Q: What does PBEsol+DMFT give for NiAg4Al5 (P3m1)?
A: The maximum dynamically screened moment of a d shell in the paramagnetic state is 0.052 μ_B, the max. instantaneous d moment is 0.928 μ_B and the quasiparticle mass enhancement is 1.038.

Task: estimate the PBEsol+DMFT result for TiAlAgSe4 (I-4).
Answer: maximum dynamically screened moment of a d shell in the paramagnetic state 0.051 μ_B and max. instantaneous d moment 1.484 μ_B

Q: What does PBEsol+DMFT give for Co3Ge (Pm-3m)?
A: The maximum dynamically screened moment of a d shell in the paramagnetic state is 0.697 μ_B, the max. instantaneous d moment is 1.554 μ_B and the quasiparticle mass enhancement is 2.232.

Q: What does PBEsol+DMFT give for Pb2Ru2Sr (I4/mmm) (lattice parameters set to SrRu2Ge2 values)?
A: The maximum dynamically screened moment of a d shell in the paramagnetic state is 0.093 μ_B, the max. instantaneous d moment is 1.410 μ_B and the quasiparticle mass enhancement is 1.152.

Q: What does PBEsol+DMFT give for Ni5Cd (P-62m)?
A: The maximum dynamically screened moment of a d shell in the paramagnetic state is 0.309 μ_B, the max. instantaneous d moment is 1.016 μ_B and the quasiparticle mass enhancement is 2.307.

Task: estimate the PBEsol+DMFT result for WTa3Ti2C3 (P3m1).
Answer: maximum dynamically screened moment of a d shell in the paramagnetic state 0.098 μ_B, max. instantaneous d moment 1.551 μ_B and quasiparticle mass enhancement 1.044

Q: What does PBEsol+DMFT give for TaNbCo6 (Pmm2)?
A: The maximum dynamically screened moment of a d shell in the paramagnetic state is 0.467 μ_B, the max. instantaneous d moment is 1.743 μ_B and the quasiparticle mass enhancement is 1.700.

Q: What does PBEsol+DMFT give for MnTaSe3 (P21/m) (at 2 GPa)?
A: The maximum dynamically screened moment of a d shell in the paramagnetic state is 3.695 μ_B and the max. instantaneous d moment is 3.845 μ_B.

Task: estimate the PBEsol+DMFT result for NbO-type MoN.
Answer: maximum dynamically screened moment of a d shell in the paramagnetic state 0.068 μ_B and max. instantaneous d moment 1.703 μ_B

Task: estimate the PBEsol+DMFT result for a scandium atom occupying a lanthanum lattice site in low-temperature orthorhombic NiLa2O4 (dopant: Sc, 25%).
Answer: maximum dynamically screened moment of a d shell in the paramagnetic state 1.845 μ_B and max. instantaneous d moment 1.895 μ_B

Q: What does PBEsol+DMFT give for a bismuth atom occupying an iron lattice site in SnNiFeO4 (Imma) (1 out of 4)?
A: The maximum dynamically screened moment of a d shell in the paramagnetic state is 3.860 μ_B and the max. instantaneous d moment is 3.879 μ_B.

Q: What does PBEsol+DMFT give for MnK2GeF6 (R-3)?
A: The maximum dynamically screened moment of a d shell in the paramagnetic state is 4.908 μ_B and the max. instantaneous d moment is 4.917 μ_B.

Q: What does PBEsol+DMFT give for NbAs (I41md)?
A: The maximum dynamically screened moment of a d shell in the paramagnetic state is 0.019 μ_B, the max. instantaneous d moment is 1.732 μ_B and the quasiparticle mass enhancement is 1.091.

Task: estimate the PBEsol+DMFT result for Nb2Co4AlGa (P4/nmm) (2 + 2 superlattice).
Answer: maximum dynamically screened moment of a d shell in the paramagnetic state 0.558 μ_B, max. instantaneous d moment 1.703 μ_B and quasiparticle mass enhancement 1.996

Task: estimate the PBEsol+DMFT result for the (010) surface of La5NiTe2 (Pbam) (6.3 Å film).
Answer: maximum dynamically screened moment of a d shell in the paramagnetic state 0.065 μ_B, max. instantaneous d moment 1.045 μ_B and quasiparticle mass enhancement 1.020

Q: What does PBEsol+DMFT give for N substituting for O (site 1 of 4) in CuZnP2O7 (C2) (1 in 28)?
A: The maximum dynamically screened moment of a d shell in the paramagnetic state is 0.968 μ_B and the max. instantaneous d moment is 0.987 μ_B.